Calculated properties

We ran r2SCAN on Ca2Al7 in R-3m and found that its bare conduction-electron plasma energy Ep is 4.45 eV, its minimum Drude plasma frequency over polarization directions is 4.03 eV, its energy of the lowest-lying plasmon is 13.75 eV, its quasi-static Q_LSPR (−ε1/ε2) at 633 nm is 0.53, its αs (opaque sample) is 27 % and its visible light transmittance of a 10 nm film is 16 %.
When Ga4Zn2Pd2Mg3 in P-3m1 is calculated with r2SCAN, the bare conduction-electron plasma energy Ep is 6.55 eV, the minimum Drude plasma frequency over polarization directions is 6.30 eV, the energy of the lowest-lying plasmon is 13.51 eV, the quasi-static Q_LSPR (−ε1/ε2) at 633 nm is 0.77, the αs (opaque sample) is 26 % and the visible light transmittance of a 10 nm film is 24 %.
When Y2MgGa2 in P4/mbm is calculated with r2SCAN, the bare conduction-electron plasma energy Ep is 3.24 eV, the minimum Drude plasma frequency over polarization directions is 2.88 eV, the energy of the lowest-lying plasmon is 13.30 eV, the αs (opaque sample) is 45 %, the visible light transmittance of a 10 nm film is 30 % and the hyperbolic window width is 0.00 eV.
When LaMg11Cu in C2/m is calculated with r2SCAN, the bare conduction-electron plasma energy Ep is 3.96 eV, the minimum Drude plasma frequency over polarization directions is 3.24 eV, the energy of the lowest-lying plasmon is 10.90 eV, the quasi-static Q_LSPR (−ε1/ε2) at 633 nm is 1.2, the αs (opaque sample) is 25 % and the visible light transmittance of a 10 nm film is 23 %.
When Rh2AuBi2 in P4/mbm is calculated with r2SCAN, the bare conduction-electron plasma energy Ep is 3.19 eV, the minimum Drude plasma frequency over polarization directions is 2.47 eV, the energy of the lowest-lying plasmon is 10.78 eV, the αs (opaque sample) is 40 %, the visible light transmittance of a 10 nm film is 23 % and the hyperbolic window width is 0.00 eV.
We ran r2SCAN on V2MoFe in P4/mmm and found that its bare conduction-electron plasma energy Ep is 5.63 eV, its minimum Drude plasma frequency over polarization directions is 5.57 eV, its energy of the lowest-lying plasmon is 10.86 eV, its αs (opaque sample) is 38 %, its visible light transmittance of a 10 nm film is 13 % and its hyperbolic window width is 0.00 eV.
We ran r2SCAN on InSc6As2Se3 in C2/m and found that its bare conduction-electron plasma energy Ep is 3.08 eV, its minimum Drude plasma frequency over polarization directions is 2.85 eV, its energy of the lowest-lying plasmon is 17.51 eV, its αs (opaque sample) is 56 %, its visible light transmittance of a 10 nm film is 44 % and its hyperbolic window width is 0.00 eV.
We ran r2SCAN on Sn2AuRhLa in P4/nmm and found that its bare conduction-electron plasma energy Ep is 4.58 eV, its minimum Drude plasma frequency over polarization directions is 3.44 eV, its energy of the lowest-lying plasmon is 11.57 eV, its quasi-static Q_LSPR (−ε1/ε2) at 633 nm is 0.14, its αs (opaque sample) is 43 % and its visible light transmittance of a 10 nm film is 34 %.
When Ti3Sc5N8 in R-3m is calculated with r2SCAN, the bare conduction-electron plasma energy Ep is 5.24 eV, the minimum Drude plasma frequency over polarization directions is 5.11 eV, the energy of the lowest-lying plasmon is 1.78 eV, the extent of the optically clear region above the plasmon energy is 0.00 eV, the αs (opaque sample) is 50 % and the visible light transmittance of a 10 nm film is 73 %.
We ran r2SCAN on Al10Ni2Y in Cmcm and found that its bare conduction-electron plasma energy Ep is 3.89 eV, its minimum Drude plasma frequency over polarization directions is 3.03 eV, its energy of the lowest-lying plasmon is 16.18 eV, its quasi-static Q_LSPR (−ε1/ε2) at 633 nm is 0.37, its αs (opaque sample) is 29 % and its visible light transmittance of a 10 nm film is 14 %.
When Cu5Rh5B2 in F-43m is calculated with r2SCAN, the bare conduction-electron plasma energy Ep is 1.66 eV, the energy of the lowest-lying plasmon is 21.26 eV, the quasi-static Q_LSPR (−ε1/ε2) at 633 nm is 0.25, the αs (opaque sample) is 35 %, the visible light transmittance of a 10 nm film is 19 % and the average interband contribution to Im(ε) in the 800–2500 nm range is 62.
We ran r2SCAN on In2Mg in Immm and found that its bare conduction-electron plasma energy Ep is 9.23 eV, its minimum Drude plasma frequency over polarization directions is 8.60 eV, its energy of the lowest-lying plasmon is 11.31 eV, its quasi-static Q_LSPR (−ε1/ε2) at 633 nm is 1.9, its αs (opaque sample) is 13 % and its visible light transmittance of a 10 nm film is 13 %.